Simulation summary

Compound & Symmetry & Method & Result \\
\hline
InAuAs2 & C2/m & MACE-MPA-0 (machine-learned potential) & volume of the conventional unit cell 186.7 Å³; number of formula units Z 2; volume per atom 23.34 Å³ \\
Zr4GaO2S & P-6m2 & HSE06 hybrid DFT & volume of the conventional unit cell 120.6 Å³; number of atoms in the cell 8; volume per atom 15.07 Å³ \\
monoclinic AlNbO4 & C2/m & MACE-MPA-0 (machine-learned potential) & volume of the conventional unit cell 295.4 Å³; number of atoms in the cell 24 \\
Zn2BiSbO6 & R-3 & r²SCAN+D3(BJ) & volume of the conventional unit cell (hexagonal axes) 389.8 Å³; number of atoms in the cell 30; volume per atom 12.99 Å³ \\
K2CdGeSe4 & I-4 & HSE06 hybrid DFT & volume of the conventional unit cell (16 atoms) 501.8 Å³ \\
GdV & Pm-3m & r2SCAN meta-GGA & volume of the conventional unit cell (Z = 1) 47.46 Å³ \\
GaScIn2N4 & Cm & GGA-PBEsol & volume of the conventional unit cell (16 atoms) 183.7 Å³ \\
YTaS4 & C2/c & DFT-LDA & volume of the conventional unit cell (24 atoms) 485.7 Å³ \\
hcp Cd & P6_3/mmc & LAK & volume of the conventional unit cell (2 atoms) 50.36 Å³ \\
Au2Ga & I4/mmm & GGA-PBEsol & volume of the conventional unit cell 99.81 Å³; number of formula units Z 2 \\
Hf2NS & P6_3/mmc & SOGGA & volume of the conventional unit cell 110.6 Å³; number of formula units Z 2; volume per atom 13.82 Å³ \\
Ga2SnSi3O11 & P1 & r²SCAN+rVV10 & volume of the conventional unit cell (17 atoms) 227.8 Å³; volume per atom 13.40 Å³ \\